Simulation summary

Li6CTe in P-6m2, hexagonal / DFT (LDA) / cell volume: 116.9 Å³ / number of formula units Z: 1
Ca2SnI6 in C2/m, monoclinic / r2SCAN+rVV10 / cell volume (Z = 2): 732.1 Å³
δ-titanium dihydride / PET-MAD-S 1.6 (machine-learned potential) / cell volume: 86.67 Å³ / number of formula units Z: 4
Sr(H2PO2)2 in C2/c / r2SCAN+rVV10 / cell volume: 528.9 Å³ / number of formula units Z: 4